Calculated properties

r²SCAN predicts that CdMgCa in P4/nmm, No. 129 has a flat-surface solar absorptance of 24 %, a plasmonic FOM (−Re ε/Im ε) at 800 nm of 0.89, a R at 800 nm of 76 %, a visible light transmittance of a film 10 nm thick of 44 %, a reflectivity difference ΔR between polarisations at λ = 800 nm of 5 points and a ratio of the two largest principal plasma energies (smaller/larger) of 1.

r2SCAN+rVV10 predicts that BaIn2Te in Cmcm has a flat-surface solar absorptance of 43 %, a plasmonic FOM (−Re ε/Im ε) at 555 nm of 0.04, a R at 555 nm of 60 % and a reflectivity difference ΔR between polarisations at λ = 555 nm of 33 points.

r²SCAN gives Ga2Pt2Y in I4/mmm, No. 139 a flat-surface solar absorptance of 32 %, a plasmonic FOM (−Re ε/Im ε) at 633 nm of 1.24, a R at 633 nm of 72 % and a visible light transmittance of a film 10 nm thick of 49 %.

r²SCAN gives Li2AlGe3 in P-4m2 a flat-surface solar absorptance of 52 %, a plasmonic FOM (−Re ε/Im ε) at 250 nm of 0.89, a R at 250 nm of 64 %, a visible light transmittance of a film 10 nm thick of 24 %, a reflectivity difference ΔR between polarisations at λ = 250 nm of 1 points and a ratio of the two largest principal plasma energies (smaller/larger) of 1.

r²SCAN predicts that Mg2Cu3Si in P63/mmc has a flat-surface solar absorptance of 38 %, a plasmonic FOM (−Re ε/Im ε) at 250 nm of 0.84, a R at 250 nm of 57 % and a visible light transmittance of a film 10 nm thick of 15 %.

r²SCAN gives PtAlO2 in P63/mmc a flat-surface solar absorptance of 53 % and a visible light transmittance of a film 200 nm thick of 1 %.

r²SCAN gives Sn12As2P7 in P3m1 a flat-surface solar absorptance of 28 %, a plasmonic FOM (−Re ε/Im ε) at 633 nm of 0.31, a R at 633 nm of 69 %, a visible light transmittance of a film 10 nm thick of 11 %, a reflectivity difference ΔR between polarisations at λ = 633 nm of 1 points and a ratio of the two largest principal plasma energies (smaller/larger) of 0.97.

r²SCAN predicts that VTaC2 in R-3m, No. 166 has a flat-surface solar absorptance of 42 %, a plasmonic FOM (−Re ε/Im ε) at 633 nm of 0.03, a R at 633 nm of 49 %, a visible light transmittance of a film 10 nm thick of 31 %, a reflectivity difference ΔR between polarisations at λ = 633 nm of 4 points and a ratio of the two largest principal plasma energies (smaller/larger) of 0.96.